Calculated properties

[r²SCAN+rVV10 shifted to the HSE06 gap] In2SnGeBr6 (P4mm): n(E ⊥ c) at 589 nm = 2.95, c-axis refractive index at 589 nm = 2.81
[r²SCAN shifted to the HSE06 gap] BiAm3Sn4O14 (R-3m): n(E ⊥ c) at 589 nm = 2.13, c-axis refractive index at 589 nm = 2.02
[r²SCAN shifted to the HSE06 gap] BaNd2Ti3O10 (No. 63): index of refraction for a-polarized light (589 nm) = 2.19, index of refraction for b-polarized light (589 nm) = 2.22, c-axis refractive index at 589 nm = 2.21
[r²SCAN+rVV10 shifted to the HSE06 gap] K6SnBr8 (No. 148): n(E ⊥ c) at 589 nm = 1.84, c-axis refractive index at 589 nm = 1.83
[r²SCAN shifted to the HSE06 gap] AcInPuO6 (No. 163): n(E ⊥ c) at 589 nm = 2.17, c-axis refractive index at 589 nm = 2.02
[r²SCAN shifted to the HSE06 gap+SOC] CsRb2KAu4 (No. 166): n(E ⊥ c) at 589 nm = 3.32, c-axis refractive index at 589 nm = 3.29
[r²SCAN+rVV10 shifted to the HSE06 gap] KPbYBr6 (No. 163): n(E ⊥ c) at 589 nm = 1.95, c-axis refractive index at 589 nm = 1.89
[r²SCAN+U shifted to the HSE06 gap] NaMnF4 (P21/c): 589 nm index of refraction with vibration direction nearly normal to (001) = 1.51, index of refraction for b-polarized light (589 nm) = 1.53, refractive index at 589 nm for light polarized at 10° to a = 1.56